Calculated properties

## C6H8N2O4 (P21/c)
r²SCAN+rVV10 results
average QTAIM atomic volume of C: 8.3 Å^3
average QTAIM atomic volume of H: 4.6 Å^3
average QTAIM atomic volume of O: 17.7 Å^3
average QTAIM atomic volume of N: 14.4 Å^3

## MoAu3P2 (P4/mmm)
r²SCAN+rVV10 results
volume per atom: 15.7 Å³/atom

## CsSeO₃F (P2₁/c)
r²SCAN results
zz component of the F electric-field-gradient tensor in its principal axis system: 21.2 ×10²¹ V/m²
F quadrupolar asymmetry parameter ηQ: 0.01

## SnAuK (I4/mmm)
r²SCAN results
ΔHf: -0.35 eV atom⁻¹

## LiSiF₅ (C2/c)
r²SCAN results
electron effective mass m*: 0.68 m_e

## bct In (101)/monoclinic As₂Se₃ (010) stack
r²SCAN+rVV10 results
remark: this method failed a lab check: work of separation
separation work: 0.45 J/m^2

## CaSr₂P₂ (Cmc2₁), p-type carriers
r²SCAN with spin–orbit coupling results
900 K Seebeck coefficient when doped to 1e+18 carriers per cubic centimeter: 685 μV K⁻¹
900 K Seebeck coefficient when doped to 1e+19 carriers per cubic centimeter: 487 μV K⁻¹
900 K Seebeck coefficient when doped to 1e+20 carriers per cubic centimeter: 292 μV K⁻¹
900 K Seebeck coefficient when doped to 1e+21 carriers per cubic centimeter: 120 μV K⁻¹

## Y₆Te₂Se (C2/m)
r²SCAN+rVV10 results
remark: metallic, and in good metals electrons carry most of the heat
B/G: 1.76
P-wave velocity VP: 4.36 km/s
sound velocity vT (shear mode): 2.48 km/s
mean sound velocity vm: 2.75 km/s
θD: 270 K
lower limit of lattice thermal conductivity: 0.56 W/m-K

## ordered GaAs₀.₈Sb₀.₂ (I-4)
r²SCAN results
lattice parameter a: 9.104 Å
cell length c: 5.760 Å

## tin monosulfide (Cmc2₁), -4.5% equibiaxial strain in (001), other strain components zero
r²SCAN+rVV10 results
strain energy per atom: 32.56 meV per atom
half-trace of the in-plane stress tensor (compression negative): -5.280 GPa

## AgMgAsO4 (I-4), Li on Mg's site
r²SCAN with HSE06 band edges results
remark: further charges may be stable
unpaired electron count at charge 0: 1
unpaired electron count at charge -1: 0.00

## C₁₄H₂₈CoNa₂O₂₀ (P-1)
HSE results
calculated band gap Eg: 3.67 eV

## BaZn(SeO4)2 (R-3), electrons
r²SCAN with spin–orbit coupling results
600 K Seebeck coefficient when doped to 1e+18 carriers per cubic centimeter: -496 μV K⁻¹
600 K Seebeck coefficient when doped to 1e+19 carriers per cubic centimeter: -301 μV K⁻¹
600 K Seebeck coefficient when doped to 1e+20 carriers per cubic centimeter: -127 μV K⁻¹

## Nb2CoAl8 (P4/mmm)
r²SCAN results
density: 4.525 g/cm³
average distance from each atom to its closest neighbor: 2.616 Å
lattice parameter a: 4.019 Å
cell length c: 10.47 Å
mean Nb-site bond distance (CN = 12): 2.823 Å

## Al₂ZnW (I4/mmm), start: PBEsol
G0W0@PBEsol results
electron lifetime at 2 eV (G0W0 on PBEsol): 15.07 fs
PBEsol+G₀W₀ inelastic mean free path (IMFP) of 2 eV electrons: 6.9 nm
inelastic lifetime τ of 2 eV holes from PBEsol-based G0W0: 12.0 fs
hole λ_inel (2 eV, G₀W₀ on PBEsol): 4.4 nm
PBEsol+G₀W₀ inelastic mean free path (IMFP) of 5 eV electrons: 1.8 nm

## Ni₂BiK₃O₆ (C2/m)
r²SCAN+U shifted to the HSE06 gap results
refractive index n (λ → ∞): 1.99
ε∞: 3.95
refractive index at 589 nm: 2.05
birefringence in the long-wavelength limit: 0.137
refractive-index anisotropy at 589 nm: 0.163
Abbe no.: 19

## ordered SiTe₀.₅S₀.₅ (P2₁)
r²SCAN+rVV10 results
density: 3.48 g/cm³
decomposition energy (negative if stable): 82 meV per atom
cohesive energy per atom: 4.04 eV atom⁻¹

## ordered TlIn₀.₅Ga₀.₅Te₂ (P4₂/mcm)
derived from AMSET without the carriers' screening of phonons (r²SCAN's bands fitted to HSE06's, with spin-orbit coupling), and from the phonons' Boltzmann equation (r²SCAN+rVV10) results
n-type zT_max at 600 K with κ_lat extrapolated from 300 K: 1.44

## PS2F (Pnna)
r²SCAN+rVV10 results
remark: without LO-TO splitting
highest phonon wavenumber at q = 0 (without LO–TO splitting): 810 cm⁻¹

## InRh₂Zr₂ (P4/mbm)
r²SCAN results
electronic DOS at the Fermi energy: 0.59 per eV per atom

## Al₂BaGeS₆ (P1)
r²SCAN results
barium 5p occupation number per atom: 6.0
barium 5p band centre (filled states only, valence band top at zero): -12.30 eV
aluminum 3p occupation number per atom: 1.6
germanium 4s occupation number per atom: 1.2
germanium 4s band centre (filled states only, valence band top at zero): -9.68 eV
germanium 4p occupation number per atom: 2.2

## ordered RuGe₀.₅Si₀.₅ (P4/mmm), Mössbauer signal from 99Ru nuclei
r²SCAN results
δ(Ru) relative to metallic Ru: -0.55 mm/s
Ru quadrupole coupling constant: 0.05 mm/s
zz component of the Ru electric-field-gradient tensor in its principal axis system: 0.70 ×10²¹ V/m²
Ru quadrupolar asymmetry parameter ηQ: 0.85

## SnLi₄(10-11) (R-3m)
r²SCAN results
specific surface energy: 0.48 J/m^2

## ZnIrLa (Pnma)
r²SCAN results
zz component of the La electric-field-gradient tensor in its principal axis system: 4.36 ×10²¹ V/m²
La quadrupolar asymmetry parameter ηQ: 0.48
magnitude of the La quadrupole coupling constant: 21.7 MHz
La NQR frequency ν_NQR (highest line): 4.54 MHz
zz component of the Zn electric-field-gradient tensor in its principal axis system: 1.94 ×10²¹ V/m²
Zn quadrupolar asymmetry parameter ηQ: 1

## NbSc₄N₅ (I4/m)
r²SCAN results
net magnetic moment μ: 0.00 μ_B/atom

## AlCuBaP₂ (Cmme)
r²SCAN with spin–orbit coupling results
r²SCAN energy gap with spin-orbit interaction: 0.44 eV

## gamma-germanium nitride (Fd-3m), n-type carriers
r²SCAN with spin–orbit coupling results
300 K Seebeck coefficient when doped to 1e+18 carriers per cubic centimeter: -462 μV K⁻¹
300 K Seebeck coefficient when doped to 1e+19 carriers per cubic centimeter: -273 μV K⁻¹
300 K Seebeck coefficient when doped to 1e+20 carriers per cubic centimeter: -116 μV K⁻¹
300 K Seebeck coefficient when doped to 1e+21 carriers per cubic centimeter: -29 μV K⁻¹

## Sc2CoZn3 (R-3m)
r²SCAN results
CIE 1976 lightness: 81
CIELAB a*: 2
colour coordinate b*: 8
CIELAB chroma C*: 8

## PbKRbO₃ (C2/c)
r²SCAN results
46 component of the elastic stiffness tensor in Voigt notation: -9.9 GPa

## P42/nmc Nb4O5(100) on P63mc BeO(11-20)
r²SCAN+rVV10 results
shortest interatomic distance across the interface: 1.58 Å
interface dipole: 0.49 eV

## Cu₂PtCo₃ (Amm2)
PBEsol+DMFT results
largest screened d-shell local moment in the paramagnetic phase: 1.304 μ_B
maximum instantaneous local moment of a d shell: 1.756 μ_B
mass enhancement m*/m: 3.462

## Mn₈Ca₃NaSi₈ (P4/mmm)
r²SCAN results
bulk modulus B0: 69 GPa